Simulation summary

Calculations on hexagonal BaHSI (space group #186) with r²SCAN+D3(BJ)-ATM yield an enthalpy of formation of -1.61 eV/atom.
Calculations on β-MoGe2 (NM calculation) with r²SCAN+rVV10 yield an enthalpy of formation of -0.14 eV/atom.
With PBEsol, we obtain for triclinic MnGa2S2Se2 (space group #1) an enthalpy of formation of -0.57 eV/atom.
With LDA, we obtain for tetragonal NbCoNiSi2 (space group #119) (remark: doubtful: it includes the strain energy of another functional's geometry) an enthalpy of formation of -0.64 eV/atom.
Calculations on Zn4B6O12Te (space group I-43m) with r2SCAN yield an enthalpy of formation of -2.20 eV/atom.
With SCAN+rVV10, we obtain for Sc2TiRh3 (space group P4/mmm) (remark: doubtful: it includes the strain energy of another functional's geometry) an enthalpy of formation of -1.06 eV/atom.
With vdW-DF, we obtain for triclinic Nb2TiSnS8 (space group #2) an enthalpy of formation of -1.10 eV/atom.
With r2SCAN, we obtain for ZnSe (space group P63mc) (started as P63mc (form 1)) an enthalpy of formation of -0.85 eV/atom. Experiment gives ZnSe (zincblende, F-43m) a formation enthalpy of -163.2 kJ/mol (300 K).